Computed values

Compound, Symmetry, Theory, Energy above hull (E_hull) [meV/atom], Cohesive energy [eV atom⁻¹], Mass per unit volume [g/cm^3]
ZnNaRbS2, "C2/c, No. 15", r²SCAN+rVV10, 17, 3.17, 3.17